Simulation summary

PET-OMAD-S (machine-learned potential) predicts that tetragonal BeMg4Se5 (space group I-4, No. 82) has a conventional cell volume of 479.9 Å³ and a number of formula units Z of 2.
DFT-r2SCAN gives A15 triniobium germanide a conventional cell volume of 136.2 Å³ and a number of formula units Z of 2.
SevenNet-0 (machine-learned potential) predicts that orthorhombic SnGeO4 (space group Cmmm, No. 65) has a conventional cell volume of 133.8 Å³ and a number of formula units Z of 2.
PBE+D3 predicts that rhombohedral InGaS2 (space group R3m, No. 160) has a conventional cell volume (hexagonal axes) of 289.3 Å³ and a number of formula units Z of 3.
DFT-HSE06 predicts that cubic ScAgCd2 (space group Fm-3m, No. 225) has a conventional cell volume (16 atoms) of 320.6 Å³.
vdW-DF3-opt2 predicts that rhombohedral Rb2KCu3Sb2 (space group R-3m, No. 166) has a conventional cell volume (hexagonal axes, Z = 3) of 701.0 Å³.
DFT-r2SCAN gives tetragonal Sc4MgIr5 (space group P4/mmm, No. 123) a conventional cell volume (Z = 1) of 161.7 Å³ and a volume per atom of 16.17 Å³.
DFT (LDA) predicts that cubic Nb6CdIn (space group Pm-3, No. 200) has a conventional cell volume of 140.3 Å³ and a number of atoms in the cell of 8.